LDA gives β-cadmium tellurite (No. 62) a unit cell volume of 1122 Å³ and a number of formula units Z of 16.

MACE-MPA-0 (machine-learned potential) predicts that magnesium germanium phosphide (MgGeP₂) (No. 43) has a unit cell volume (Z = 8) of 714.1 Å³ and a volume per atom of 22.32 Å³.

HSEsol gives ScMgLa2 (Pmm2) a unit cell volume (Z = 1) of 117.9 Å³ and a volume per atom of 29.46 Å³.

WC gives Cd1 Se4 Sn1 Zn1 (No. 82) a unit cell volume of 371.3 Å³ and a number of atoms in the cell of 14.

vdW-DF2 predicts that hP12-tungsten diboride has a unit cell volume (Z = 4) of 115.3 Å³.

LDA predicts that CsCl-type PdIn has a unit cell volume (2 atoms) of 33.22 Å³ and a volume per atom of 16.61 Å³.

PBEsol predicts that Al5 Ti1 (No. 12) has a unit cell volume of 192.6 Å³, a number of formula units Z of 2 and a volume per atom of 16.05 Å³.

optB88-vdW gives Si2 Sn1 (No. 139) (remark: doubtful: it relaxed to a cell whose proportions differ from the given one's by over 8%) a unit cell volume of 137.7 Å³ and a number of atoms in the cell of 6.

r2SCAN predicts that BaSrCdAs2 (Cmc21) has a unit cell volume of 612.7 Å³ and a number of formula units Z of 4.

HISS gives Ag1 Hg1 La4 Mg1 Sn1 (No. 47) a unit cell volume of 243.1 Å³ and a number of atoms in the cell of 8.

HSE06 gives Ag1 Li1 Se6 Sr2 Y2 (No. 38) a unit cell volume of 609.8 Å³ and a number of formula units Z of 2.

PBEsol predicts that Ba1 Cd1 Na1 Sb1 (No. 216) has a unit cell volume of 499.3 Å³ and a number of formula units Z of 4.